First-principles data

crystal; space group; case; method; remark; result
Y2O3; -; Ag migration by the interstitial mechanism, bixbyite, charge +1; RPA+ on HSE06's orbitals; this method missed its lab check; migration energy for three-dimensional diffusion 0.51 eV
rhombohedral ScSb₃Te₆; R3̄m, No. 166; -; HSE06 + SOC; -; "intrinsic Seebeck coefficient at 600 K -115 μV/K; intrinsic Seebeck coefficient at 900 K -113 μV/K"
rhombohedral Cs₄NpPu₃Se₈; R3̄m, No. 166; -; r2SCAN+rVV10; -; energy offset ΔE to the next same-spin valence band 0.00 eV
Y12Ni6Au; Im-3; -; r²SCAN; -; Fermi-level density of states 1.04 per eV per atom